DFT-r2SCAN run on AlCInSc2 in P4/mmm finished: electric field gradient V_zz at C = 1.65 ×10²¹ V/m², asymmetry parameter of the electric field gradient at C = 0.00
r2SCAN+SOC run on rhombohedral AlLaO3, shear strain of +2.25% between the [1-100] and [11-20] directions finished: strain energy = 1.852 meV per atom, shearing stress (τ) = 2.708 GPa
r2SCAN+U run on rhodonite (MnSiO3) in P-1, at 600 K finished: single-grain lattice thermal conductivity κ_l (a axis, 100 nm grain) = 1.3 W m-1 K-1, grain-interior phonon thermal conductivity parallel to b at 100 nm grain size = 1.4 W m-1 K-1, single-grain lattice thermal conductivity κ_l (c axis, 100 nm grain) = 1.7 W m-1 K-1
DFT-HSE06 run on AsBa6I3Se2 in C2/m finished: calculated band gap with SOC = 0.00 eV
DFT-r2SCAN run on Al4Ba2F20Na2Sr in P2_1/c finished: shear modulus of elasticity = 30.0 GPa, modulus of elasticity = 78.3 GPa, Poisson's ratio (μ) = 0.31, calculated density = 3.99 g/cm^3, bulk modulus = 67.2 GPa, universal elastic anisotropy (A_U) = 0.30; vs measured: Al4Ba2F20Na2Sr (bøgvadite): density 3.898 g/cm³ (single crystal, X-ray cell)
DFT-r2SCAN run on BaCuNiSi in P-6m2 finished: unsigned quadrupole coupling constant (QCC) of Cu = 40.5 MHz, frequency of the uppermost Cu NQR line = 20.2 MHz, electric field gradient V_zz at Si = 3.85 ×10²¹ V/m², asymmetry parameter of the electric field gradient at Si = 0.00
DFT-r2SCAN run on InN2SnZr4 in P-6m2 finished: electric field gradient V_zz at In = -24.7 ×10²¹ V/m², asymmetry parameter of the electric field gradient at In = 0.00, unsigned quadrupole coupling constant (QCC) of In = 461 MHz, frequency of the uppermost In NQR line = 76.9 MHz, electric field gradient V_zz at Sn = -27.8 ×10²¹ V/m², asymmetry parameter of the electric field gradient at Sn = 0.00
DFT-r2SCAN run on Tl2RuOF5 in I4mm finished: energy above the convex hull = 29 meV per atom, cohesive energy = 3.84 eV/atom, calculated density = 6.58 g/cm^3, formation energy with SOC = -1.832 eV/atom
DFT-r2SCAN run on Ga2PdRhSr in P4/nmm finished: density of states at the Fermi level = 0.50 per eV per atom
DFT-r2SCAN run on Au3Cd5 in I4/mcm finished: ⟨ε_2^inter⟩ (800–2500 nm) = 77
vdW-DF3-opt2 run on 3R-S2Ta finished: calculated E_gap = 0.00 eV
HSE12s run on RuCu2Al3 in P4/mmm, (110) surface, 12.8 Å film finished: work function = 4.68 eV
DFT-r2SCAN run on ordered Ge0.5Si0.5 in C2/m, at 600 kelvin finished: lattice component of thermal conductivity (κ_l) = 21 W m-1 K-1, isotopically pure κ_ph = 22 W m-1 K-1, κ_lat (grain size 100 nm) = 7.4 W m-1 K-1, phonon thermal diffusivity D_ph = 11 mm²/s, volumetric specific heat at constant volume = 1.82 MJ/(m³ K), heat-capacity-weighted phonon–phonon linewidth in per cent of frequency = 0.97
DFT-r2SCAN run on RhPtGe2 in P21/m finished: V/N = 15.7 Å³ per atom
DFT-PBEsol run on ordered Rb0.25K0.75NaS in I4mm, shear strain of +1.8% between the [100] and [001] directions finished: lowest Γ-point phonon frequency excluding acoustic modes (imaginary reported as negative) = 68.95 cm^-1, one-third of the trace of the high-frequency dielectric tensor = 3.618, polarization-averaged long-wavelength refractive index = 1.902
r2SCAN+rVV10 run on As2InK3 in Ibam finished: V/N = 32.9 Å³ per atom